First-principles data

orthorhombic CdBe₂Se₃ [Fdd2], Clᵢ / r2SCAN, against HSE06's band edges / acceptor ionisation energy (EA − EV) 1.60 eV / energy separation between the deepest defect level and the nearest band edge 1.60 eV
orthorhombic RbLaMgTe₃ [Cmcm] / r2SCAN+rVV10 / energy offset between the first and second valence bands 0.00 eV
SrGe2F11 [Ima2] / DFT-r2SCAN / distance to the convex hull 67 meV/atom / cohesive energy per atom 4.12 eV/atom / crystal density 3.22 g/cc
C16H10ZnN4S4 [C2], +2% biaxial strain in the (010) plane / r2SCAN+D3(BJ)-ATM / volume 12 Å3/atom
hexagonal V₂RuN [P6₃/mmc] / DFT-r2SCAN / absorptive part of the interband relative permittivity at 3 eV 22 / absorptive part of the interband relative permittivity at 5 eV 9.4
cubic FeIrAl₂ [Fm3̄m] / DFT-r2SCAN / B0 186 GPa
rhombohedral YScIn₂O₆ [R3] / DFT-r2SCAN / elastic modulus c15 -6.5 GPa
tetragonal YHfTiIr₂ [I4̄m2] / DFT-r2SCAN (remark: metallic, and in good metals electrons carry most of the heat) / electronic heat conductivity λe at room temperature by the Wiedemann–Franz–Lorenz law 13 W/(m K) / K/μ 4.54 / longitudinal sound velocity 4.15 km s⁻¹ / transverse sound velocity 1.71 km s⁻¹ / vm 1.94 km s⁻¹ / θD 211 K / κL,min 0.56 W/(m K)
tetragonal BaAu₂S₂ [I4₁/amd], negative charge carriers (e⁻) / r2SCAN + spin-orbit coupling / Seebeck coefficient at room temperature and a carrier concentration of 1e+18 cm⁻³ -472 uV/K / Seebeck coefficient at room temperature and a carrier concentration of 1e+19 cm⁻³ -276 uV/K / Seebeck coefficient at room temperature and a carrier concentration of 1e+20 cm⁻³ -105 uV/K / Seebeck coefficient at room temperature and a carrier concentration of 1e+21 cm⁻³ -29 uV/K
tetragonal RbNaSe [P4/nmm] / r2SCAN+rVV10 / distance to the convex hull 0.0 meV/atom / cohesive energy per atom 2.86 eV/atom / crystal density 3.42 g/cc
LiCaN [Pnma], electrons / r2SCAN + spin-orbit coupling / (S²σ/τ)_max at room temperature 2.3 ×10¹⁰ W/(m K² s) / (S²σ/τ)_max at T = 600 K 6.4 ×10¹⁰ W/(m K² s) / (S²σ/τ)_max at T = 900 K 13 ×10¹⁰ W/(m K² s)
Mg2RhAl2In [C2/m] / r2SCAN+SOC / enthalpy of formation -0.3 eV/atom
hexagonal Cu₆ZnSi [P6̄m2] / DFT-r2SCAN / volume 12 Å3/atom
Na2LiCuO2 [P42/mnm] / DFT-r2SCAN / Vzz(Na) -0.74 ×10²¹ V/m² / electric field gradient asymmetry η at the sodium nucleus 0.00 / abs(CQ) for Na 1.87 MHz / highest pure quadrupole resonance frequency of sodium 0.936 MHz / Vzz(Li) -0.67 ×10²¹ V/m² / electric field gradient asymmetry η at the lithium nucleus 0.11
tetragonal Ga₂GeTe [I4̄2d], +1% isotropic strain within the (001) plane / DFT-PBEsol / lowest zone-center optical phonon frequency (negative if imaginary) 54.51 cm⁻¹
AlB2-type YB2 [P6/mmm] / DFT-PBEsol / lowest zone-center optical phonon frequency (negative if imaginary) 356.9 cm⁻¹
LiCaGe [Pnma] / DFT-r2SCAN / abs(CQ) for Ca 0.763 MHz / highest pure quadrupole resonance frequency of calcium 0.160 MHz / Vzz(Ge) 10.2 ×10²¹ V/m² / electric field gradient asymmetry η at the germanium nucleus 0.17 / abs(CQ) for Ge 48.3 MHz / highest pure quadrupole resonance frequency of germanium 8.03 MHz
trigonal Rb₂NpF₆ [P3̄1m] / r2SCAN+U / magnetization M 0.3 μB per atom
tetragonal Y₂Ru [I4/mcm] / DFT-r2SCAN (remark: metallic, and in good metals electrons carry most of the heat) / electronic heat conductivity λe at room temperature by the Wiedemann–Franz–Lorenz law 18 W/(m K) / K/μ 3.30 / longitudinal sound velocity 4.17 km s⁻¹ / transverse sound velocity 1.93 km s⁻¹ / vm 2.18 km s⁻¹ / θD 224 K / κL,min 0.53 W/(m K)
Ce8Gd2O19 [P-4m2] / DFT-r2SCAN / dNN(Gd–O) 2.18 Å / dNN(Ce–O) 2.28 Å
tetragonal Li₄BaAg₂ [P4₂/mnm] / DFT-r2SCAN / dNN(Li–Ag) 2.84 Å / dNN(Ba–Ag) 3.34 Å
PdVF5 [P42/mnm] / r2SCAN+U / maximal altermagnetic spin-splitting energy 0.13 eV / average AM spin splitting 0.040 eV / energy of the lowest non-altermagnetic order relative to the lowest altermagnetic order 0.6 meV per magnetic atom
Ti(0001)/TaSi₂(112̄1) / r2SCAN+rVV10 / interface distance d_int 1.92 Å
orthorhombic ordered Fe₇Ga₀.₅Al₀.₅ [Cmmm] / DFT-r2SCAN / saturation magnetisation μ_0M_s 2.19 T / spin polarization of the density of states at the Fermi level -39 %
trigonal Al₂WO₆ [P3̄1m], (112̄0) surface, thickness t = 4.8 Å / DFT-HSE06 / surface IP 8.6 eV
tetragonal Sc₂MgRuC [P4/mmm] / DFT-r2SCAN / reflectance at 450 nm 49 % / reflectance at 550 nm 50 % / reflectance at 633 nm 54 % / reflectance at 650 nm 55 %
rhombohedral MgB₉N [R3̄m] / DFT-r2SCAN / distance to the convex hull 0.0 meV/atom / cohesive energy per atom 6.09 eV/atom / crystal density 2.60 g/cc; vs measured: density = 2.57 g/cm³ (trigonal, X-ray density from lattice parameters)
orthorhombic Ta₃W [Immm] / DFT-r2SCAN / resistivity ρa at room temperature 9.1 μΩ cm / 300 K resistivity in the b direction 12 μΩ cm / ρc(300 K) 17 μΩ cm
Na2PtS2 [Cmc21], at 300 K / DFT-r2SCAN / third-order force as a percentage of the second-order force for classical thermal displacements 21 / percentage of the inverse lifetime of heat-carrying phonons due to four-phonon collisions 15 / coherences' conductivity κC as a percentage of total lattice thermal conductivity 6
cubic FeTiTe [F4̄3m], negative charge carriers (e⁻) / r2SCAN + spin-orbit coupling (remark: The undoped crystal's own electrons and holes change the coefficient by 10 μV/K or more up to 10¹⁸ per cm³ at 900 K, and the second set's often at heavier doping and lower temperature too. Those values hang on the gap, and on giving electrons and holes the same relaxation time. r2SCAN usually makes a gap too narrow) / Seebeck coefficient at room temperature and a carrier concentration of 1e+18 cm⁻³ -547 uV/K / Seebeck coefficient at room temperature and a carrier concentration of 1e+19 cm⁻³ -350 uV/K / Seebeck coefficient at room temperature and a carrier concentration of 1e+20 cm⁻³ -167 uV/K / Seebeck coefficient at room temperature and a carrier concentration of 1e+21 cm⁻³ -56 uV/K
Co2Si3 [P-4c2] / DFT-r2SCAN / crystal density 5.63 g/cc
tetragonal HfZrNi₂Si₄ [P4mm], P = 2 GPa / DFT-PBEsol / volume 14 Å3/atom